DFT results

DFT-r2SCAN run on Mg2RhGa6 (space group P-3m1) finished: electric field gradient (EFG) Vzz at magnesium nuclei = 1.19 ×10²¹ V/m², magnesium electric field gradient (EFG) asymmetry parameter = 0.00, Mg quadrupolar coupling constant CQ (absolute value) = 5.70 MHz, highest zero-field quadrupole resonance frequency of the Mg nuclei = 1.71 MHz, electric field gradient (EFG) Vzz at rhodium nuclei = -3.64 ×10²¹ V/m², rhodium electric field gradient (EFG) asymmetry parameter = 0.00
DFT-r2SCAN run on Zr₂As (space group No. 62) finished: electric field gradient (EFG) Vzz at arsenic nuclei = 7.21 ×10²¹ V/m², arsenic electric field gradient (EFG) asymmetry parameter = 0.17, As quadrupolar coupling constant CQ (absolute value) = 54.2 MHz, highest zero-field quadrupole resonance frequency of the As nuclei = 27.2 MHz
DFT-r2SCAN run on CaCu₆Ga₆ (space group No. 71) finished: electric field gradient (EFG) Vzz at calcium nuclei = -0.79 ×10²¹ V/m², calcium electric field gradient (EFG) asymmetry parameter = 0.02, Ca quadrupolar coupling constant CQ (absolute value) = 0.776 MHz, highest zero-field quadrupole resonance frequency of the Ca nuclei = 0.166 MHz
DFT-r2SCAN run on BiTaO₄ (space group No. 30) finished: electric field gradient (EFG) Vzz at bismuth nuclei = 29.5 ×10²¹ V/m², bismuth electric field gradient (EFG) asymmetry parameter = 0.55, Bi quadrupolar coupling constant CQ (absolute value) = 301 MHz, highest zero-field quadrupole resonance frequency of the Bi nuclei = 48.9 MHz, electric field gradient (EFG) Vzz at tantalum nuclei = -29.9 ×10²¹ V/m², tantalum electric field gradient (EFG) asymmetry parameter = 0.69
DFT-r2SCAN run on AgCuOS (space group P21/m) finished: electric field gradient (EFG) Vzz at oxygen nuclei = 4.01 ×10²¹ V/m², oxygen electric field gradient (EFG) asymmetry parameter = 0.74, O quadrupolar coupling constant CQ (absolute value) = 2.48 MHz, highest zero-field quadrupole resonance frequency of the O nuclei = 0.686 MHz, electric field gradient (EFG) Vzz at sulfur nuclei = -4.23 ×10²¹ V/m², sulfur electric field gradient (EFG) asymmetry parameter = 0.18
DFT-r2SCAN run on Y₂MgInC (space group No. 123) finished: electric field gradient (EFG) Vzz at indium nuclei = -3.84 ×10²¹ V/m², indium electric field gradient (EFG) asymmetry parameter = 0.00, In quadrupolar coupling constant CQ (absolute value) = 71.7 MHz, highest zero-field quadrupole resonance frequency of the In nuclei = 12.0 MHz, electric field gradient (EFG) Vzz at carbon nuclei = 2.16 ×10²¹ V/m², carbon electric field gradient (EFG) asymmetry parameter = 0.00
r2SCAN+rVV10 run on In₄GeSb₂Te (space group No. 121) finished: electric field gradient (EFG) Vzz at indium nuclei = 15.1 ×10²¹ V/m², indium electric field gradient (EFG) asymmetry parameter = 0.72, In quadrupolar coupling constant CQ (absolute value) = 283 MHz, highest zero-field quadrupole resonance frequency of the In nuclei = 45.1 MHz, electric field gradient (EFG) Vzz at germanium nuclei = -1.04 ×10²¹ V/m², germanium electric field gradient (EFG) asymmetry parameter = 0.00
r2SCAN+rVV10 run on C₄H₅N₃BrCl (space group No. 2) finished: electric field gradient (EFG) Vzz at bromine nuclei = 81.8 ×10²¹ V/m², bromine electric field gradient (EFG) asymmetry parameter = 0.04, Br quadrupolar coupling constant CQ (absolute value) = 610 MHz, highest zero-field quadrupole resonance frequency of the Br nuclei = 305 MHz, electric field gradient (EFG) Vzz at chlorine nuclei = 2.49 ×10²¹ V/m², chlorine electric field gradient (EFG) asymmetry parameter = 0.95
DFT-r2SCAN run on CaIrIn₄ (space group No. 63) finished: electric field gradient (EFG) Vzz at calcium nuclei = 2.62 ×10²¹ V/m², calcium electric field gradient (EFG) asymmetry parameter = 0.01, Ca quadrupolar coupling constant CQ (absolute value) = 2.59 MHz, highest zero-field quadrupole resonance frequency of the Ca nuclei = 0.554 MHz
DFT-r2SCAN run on ScCrMnC₂ (space group No. 12) finished: electric field gradient (EFG) Vzz at scandium nuclei = 4.68 ×10²¹ V/m², scandium electric field gradient (EFG) asymmetry parameter = 0.08, Sc quadrupolar coupling constant CQ (absolute value) = 24.9 MHz, highest zero-field quadrupole resonance frequency of the Sc nuclei = 5.33 MHz, electric field gradient (EFG) Vzz at chromium nuclei = -5.25 ×10²¹ V/m², chromium electric field gradient (EFG) asymmetry parameter = 0.96
DFT-r2SCAN run on Sm2BiO2 (space group I4/mmm) finished: electric field gradient (EFG) Vzz at bismuth nuclei = -82.1 ×10²¹ V/m², bismuth electric field gradient (EFG) asymmetry parameter = 0.00, Bi quadrupolar coupling constant CQ (absolute value) = 838 MHz, highest zero-field quadrupole resonance frequency of the Bi nuclei = 140 MHz, electric field gradient (EFG) Vzz at oxygen nuclei = 0.92 ×10²¹ V/m², oxygen electric field gradient (EFG) asymmetry parameter = 0.00
r2SCAN+rVV10 run on Rb₃Ge₂Cl₇ (space group No. 139) finished: electric field gradient (EFG) Vzz at germanium nuclei = -0.064 ×10²¹ V/m², germanium electric field gradient (EFG) asymmetry parameter = 0.00, Ge quadrupolar coupling constant CQ (absolute value) = 0.303 MHz, highest zero-field quadrupole resonance frequency of the Ge nuclei = 0.051 MHz
r2SCAN+U run on YMn₄Am₃O₁₂ (space group No. 6) finished: electric field gradient (EFG) Vzz at yttrium nuclei = -6.84 ×10²¹ V/m², yttrium electric field gradient (EFG) asymmetry parameter = 0.73
r2SCAN+U run on SrNiCr2O8 (space group R-3) finished: electric field gradient (EFG) Vzz at strontium nuclei = -0.123 ×10²¹ V/m², strontium electric field gradient (EFG) asymmetry parameter = 0.00, Sr quadrupolar coupling constant CQ (absolute value) = 0.910 MHz, highest zero-field quadrupole resonance frequency of the Sr nuclei = 0.152 MHz, electric field gradient (EFG) Vzz at nickel nuclei = 0.069 ×10²¹ V/m², nickel electric field gradient (EFG) asymmetry parameter = 0.00
DFT-r2SCAN run on Y₄CN (space group No. 74) finished: electric field gradient (EFG) Vzz at carbon nuclei = -0.53 ×10²¹ V/m², carbon electric field gradient (EFG) asymmetry parameter = 0.09, electric field gradient (EFG) Vzz at nitrogen nuclei = -0.66 ×10²¹ V/m², nitrogen electric field gradient (EFG) asymmetry parameter = 0.13, N quadrupolar coupling constant CQ (absolute value) = 0.324 MHz, highest zero-field quadrupole resonance frequency of the N nuclei = 0.254 MHz
DFT-r2SCAN run on La3NiIr (space group C2/m) finished: electric field gradient (EFG) Vzz at nickel nuclei = -4.70 ×10²¹ V/m², nickel electric field gradient (EFG) asymmetry parameter = 0.93, Ni quadrupolar coupling constant CQ (absolute value) = 18.4 MHz, highest zero-field quadrupole resonance frequency of the Ni nuclei = 10.4 MHz
r2SCAN+rVV10 run on C12H16Br2MnN8 (space group C2/c) finished: electric field gradient (EFG) Vzz at manganese nuclei = 6.26 ×10²¹ V/m², manganese electric field gradient (EFG) asymmetry parameter = 0.10, Mn quadrupolar coupling constant CQ (absolute value) = 50.0 MHz, highest zero-field quadrupole resonance frequency of the Mn nuclei = 15.0 MHz, electric field gradient (EFG) Vzz at bromine nuclei = 8.12 ×10²¹ V/m², bromine electric field gradient (EFG) asymmetry parameter = 0.30
r2SCAN+rVV10 run on pyrargyrite Ag₃SbS₃ (space group No. 161) finished: electric field gradient (EFG) Vzz at sulfur nuclei = 9.06 ×10²¹ V/m², sulfur electric field gradient (EFG) asymmetry parameter = 0.09, S quadrupolar coupling constant CQ (absolute value) = 15.2 MHz, highest zero-field quadrupole resonance frequency of the S nuclei = 7.61 MHz
DFT-r2SCAN run on Cu₄Se₃ (space group No. 227) finished: electric field gradient (EFG) Vzz at copper nuclei = -2.53 ×10²¹ V/m², copper electric field gradient (EFG) asymmetry parameter = 0.00, Cu quadrupolar coupling constant CQ (absolute value) = 13.4 MHz, highest zero-field quadrupole resonance frequency of the Cu nuclei = 6.72 MHz
DFT-r2SCAN run on ZrNi₄Zn₃ (space group No. 51) finished: electric field gradient (EFG) Vzz at zirconium nuclei = -2.55 ×10²¹ V/m², zirconium electric field gradient (EFG) asymmetry parameter = 0.22, Zr quadrupolar coupling constant CQ (absolute value) = 10.9 MHz, highest zero-field quadrupole resonance frequency of the Zr nuclei = 3.23 MHz
DFT-r2SCAN run on Ni5CuSb2 (space group I4/mmm) finished: electric field gradient (EFG) Vzz at copper nuclei = -5.36 ×10²¹ V/m², copper electric field gradient (EFG) asymmetry parameter = 0.00, Cu quadrupolar coupling constant CQ (absolute value) = 28.5 MHz, highest zero-field quadrupole resonance frequency of the Cu nuclei = 14.2 MHz, electric field gradient (EFG) Vzz at antimony nuclei = 2.82 ×10²¹ V/m², antimony electric field gradient (EFG) asymmetry parameter = 0.83
DFT-r2SCAN run on Sc₂HfTaC₄ (space group No. 10) finished: electric field gradient (EFG) Vzz at hafnium nuclei = 2.74 ×10²¹ V/m², hafnium electric field gradient (EFG) asymmetry parameter = 0.27, Hf quadrupolar coupling constant CQ (absolute value) = 223 MHz, highest zero-field quadrupole resonance frequency of the Hf nuclei = 47.5 MHz, electric field gradient (EFG) Vzz at tantalum nuclei = 5.23 ×10²¹ V/m², tantalum electric field gradient (EFG) asymmetry parameter = 0.88
DFT-r2SCAN run on RuAsP (space group No. 31) finished: electric field gradient (EFG) Vzz at ruthenium nuclei = 15.7 ×10²¹ V/m², ruthenium electric field gradient (EFG) asymmetry parameter = 0.87, Ru quadrupolar coupling constant CQ (absolute value) = 174 MHz, highest zero-field quadrupole resonance frequency of the Ru nuclei = 47.1 MHz, electric field gradient (EFG) Vzz at arsenic nuclei = -18.2 ×10²¹ V/m², arsenic electric field gradient (EFG) asymmetry parameter = 0.87
DFT-r2SCAN run on La₈RhGa₂ (space group No. 12) finished: electric field gradient (EFG) Vzz at rhodium nuclei = -4.00 ×10²¹ V/m², rhodium electric field gradient (EFG) asymmetry parameter = 0.32, electric field gradient (EFG) Vzz at gallium nuclei = -3.14 ×10²¹ V/m², gallium electric field gradient (EFG) asymmetry parameter = 0.81, Ga quadrupolar coupling constant CQ (absolute value) = 13.0 MHz, highest zero-field quadrupole resonance frequency of the Ga nuclei = 7.16 MHz